According to DFT (r2SCAN), Ba5SnGe2 (I4/mcm, #140) has an electron occupation of the 4s subshell per germanium atom of 1.7, a band center ε_4s − EF of occupied Ge states of -7.59 eV, an electron occupation of the 4p subshell per germanium atom of 4.0 and a band center ε_4p − EF of occupied Ge states of -1.41 eV.

According to r²SCAN+rVV10, KInH (R-3m) has an electron occupation of the 1s subshell per hydrogen atom of 1.3 and a band center ε_1s − EF of occupied H states of -4.35 eV.